With r²SCAN+U+rVV10, we obtain for CsCd2MnBr8 (P-1) a hole effective mass at 6° from [11−1] of 1.1 m_0, a hole effective mass at 15° from [1−11] of 4.2 m_0 and a hole effective mass at 25° from [1−1−1] of 34 m_0.
With r²SCAN+rVV10, we obtain for Rb3CuBr5 (Ibam) a hole mass along the b-axis of 2.0 m_0, a hole effective mass along the c axis of 2.4 m_0 and a hole effective mass along a of 23 m_0.
Calculations on TlSnIF2 (P21/m) with r²SCAN+rVV10 yield a hole effective mass at 19° from [101] of 0.67 m_0, a hole mass along the b-axis of 1.5 m_0 and a m*h (∥ [10−1]) of 2.1 m_0.
With r²SCAN+rVV10, we obtain for Cs2CuI8 (P-1) a hole effective mass at 17° from [1−11] of 0.47 m_0, a hole effective mass at 16° from [110] of 2.1 m_0 and a hole effective mass at 13° from [1−1−1] of 31 m_0.
Calculations on LiIn(CN2)2 (Pbcn) with r²SCAN yield a hole effective mass along a of 1.2 m_0, a hole effective mass along the c axis of 1.7 m_0 and a hole mass along the b-axis of 1.9 m_0.
Calculations on Li2PoBr6 (P-31m) with r²SCAN+rVV10 yield a valence-band hole effective mass within the ab plane of 2.1 m_0 and a hole effective mass along the c axis of 1.7 m_0.
With r²SCAN, we obtain for zinc sulfide (P3m1) a valence-band hole effective mass within the ab plane of 0.97 m_0 and a hole effective mass along the c axis of 1.6 m_0. Experiment gives ZnS (wurtzite, P63mc) a hole mass of 1.4 m_e (along c, top valence band (Γ9), approximate). Experiment gives ZnS (α, P63mc) a hole mass of 0.5 m_e (in the basal plane).
Calculations on NdGdCu2O2S2 (P4mm) with r²SCAN yield a valence-band hole effective mass within the ab plane of 0.93 m_0 and a hole effective mass along the c axis of 4.6 m_0.
With r²SCAN, we obtain for NaPdF4 (P21/c) a hole mass along the b-axis of 2.5 m_0 and a hole effective mass mh* at 2° from [001] of 3.8 m_0.
Calculations on C34H28O2 (P-1) with r²SCAN+rVV10 yield a hole effective mass mh* at 13° from [001] of 17 m_0 and a hole effective mass at 19° from [1−1−1] of 24 m_0.
With r²SCAN+rVV10, we obtain for SrBiSe3 (P212121) a hole mass along the b-axis of 0.83 m_0, a hole effective mass along a of 1.2 m_0 and a hole effective mass along the c axis of 6.1 m_0.
Calculations on C12H9Br2NO2S (P-1) with r²SCAN+rVV10 yield a hole effective mass mh* at 3° from [100] of 4.8 m_0 and an effective hole mass at 5 degrees from the direction perpendicular to the a–c plane of 19 m_0.
With r²SCAN+rVV10, we obtain for InGa2PaBr8 (P2/m) a hole effective mass mh* at 6° from [001] of 1.5 m_0, a hole mass along the b-axis of 2.0 m_0 and a hole eff. mass (6° from bc-plane normal) of 2.5 m_0.
Calculations on Ba6Bi2SbAs (P21/c) with r²SCAN+rVV10 yield a hole mass along the b-axis of 2.8 m_0, a hole effective mass mh* at 7° from [001] of 3.2 m_0 and a hole eff. mass (7° from bc-plane normal) of 4.1 m_0.
Calculations on BiNiO4 (I41md) with r²SCAN+U yield a valence-band hole effective mass within the ab plane of 2.1 m_0 and a hole effective mass along the c axis of 1.6 m_0.
Calculations on CuSnF6 (P-1) with r²SCAN yield an effective hole mass at 35 degrees from the direction perpendicular to the a–c plane of 7.1 m_0 and a hole effective mass at 14° from the b axis of 15 m_0.